Formula; Symmetry; Functional; Remark; Result
monoclinic Bi2 Hg1 O4; C2/m, No. 12; r2SCAN+rVV10; -; magnetic moment 0.00 μB per formula unit
trigonal F6 Fe1 Li1; P312, No. 149; DFT-PBEsol; another spin order may be lower; net magnetic moment 3.00 μB per formula unit
orthorhombic Fe1 Li1 O4 P1; Pnma, No. 62; DFT (LDA); other calculations of this phase find no net moment; magnetic moment per formula unit 4.00 μB
cubic C1 Cr3 Fe3; Fd3̄m, No. 227; DFT-PBE; another spin order may be lower; net moment 1.30 μB per formula unit
trigonal Cu1 I1 Sb2 Te2; P3̄m1, No. 164; DFT (r2SCAN); -; magnetic moment 0.00 μB per formula unit
orthorhombic H1 I2 W1; Imm2, No. 44; r2SCAN+U+rVV10; -; total spin moment per formula unit 0.00 μB
orthorhombic Ac2 Ga1 Os1; Pmmn, No. 59; r2SCAN+rVV10; -; magnetic moment 0.00 μB/formula unit
tetragonal Fe5 Mn2 Ni1; P4mm, No. 99; DFT (r2SCAN); another spin order may be lower; magnetic moment 20.87 μB/formula unit
MgMnPd4Au2N2; I4/mmm; AM05; not the ground state; net magnetic moment per formula unit 3.46 μB
tetragonal Fe1 Mn1 Ni9 Pt1; P4mm, No. 99; DFT (r2SCAN); another spin order may be lower; net moment per formula unit 13.62 μB
rhombohedral Ge1 Mo1 Te3; R3̄, No. 148; N12-SX; another spin order may be lower; magnetic moment 3.00 μB per formula unit
rhombohedral Cu1 Ni3; R3̄m, No. 166; DFT (r2SCAN); -; net magnetic moment per formula unit 2.02 μB
hexagonal C1 N1; P6₃/mmc, No. 194; DFT (r2SCAN); -; net magnetic moment 0.00 μB/formula unit
C14 ScMn2; P63/mmc; r2SCAN+rVV10; -; magnetic moment 0.07 μB per formula unit
Ca2Ga2Se2S3; P-3m1; optB86b-vdW; -; net moment 0.00 μB/formula unit
orthorhombic Fe1 Ir5 La4; Pmna, No. 53; DFT (r2SCAN); -; net magnetic moment 0.00 μB per formula unit
cubic F6 K2 Li1 Y1; Fm3̄m, No. 225; DFT (r2SCAN); -; magnetic moment per formula unit 0.00 μB
orthorhombic Ba4 I1 Sb1 Sn1; Imma, No. 74; r2SCAN+rVV10; -; net magnetic moment per formula unit 0.00 μB
monoclinic Na5 O4 Ru1; C2/m, No. 12; SCAN+rVV10; other calculations of this phase find no net moment; net moment 3.0 μB/formula unit
β-MnSe; -; DFT-PBEsol; other calculations of this phase find no net moment; net magnetic moment 4.87 μB/formula unit
ZrNb3Fe4Sb4; P-43m; DFT (r2SCAN); -; total magnetic moment 0.00 μB/formula unit
tetragonal Al2 Ba2 Pd1 S12 Si3; I4/mcm, No. 140; DFT (r2SCAN); -; net moment 0.00 μB per formula unit
alpha-Ba₂ZrF₈; -; r2SCAN+rVV10; -; net magnetic moment per formula unit 0.00 μB
triclinic As1 Co1 F8; P1̄, No. 2; r2SCAN+U; -; total spin moment per formula unit 0.00 μB
orthorhombic In1 N6 Ta3; Pna2₁, No. 33; DFT (r2SCAN); -; magnetic moment per formula unit 0.00 μB
NaCuFe2S4; Pc; DFT (r2SCAN); -; net moment per formula unit 0.00 μB
TiNiIr2; P4/mmm; DFT (r2SCAN); -; magnetic moment 0.00 μB/formula unit
tetragonal Br1 Cr1 Se1; I4₁md, No. 109; r2SCAN+rVV10; -; magnetic moment per formula unit 3.0 μB
rhombohedral Eu1 Rb1 S2; R3̄m, No. 166; DFT (r2SCAN); the magnetic order is undecided; magnetic moment 6.0 μB/formula unit
tetragonal Ba2 O10 Rb1 Ta3; P4/mmm, No. 123; r2SCAN+rVV10; -; magnetic moment 0.00 μB/formula unit
tetragonal Se2 V1 Zn1; P4̄m2, No. 115; vdW-DF-C09; -; magnetic moment 0.00 μB per formula unit
cubic Cd1 Ni6 Sb1; Fm3̄m, No. 225; DFT (r2SCAN); -; total magnetic moment 1.32 μB per formula unit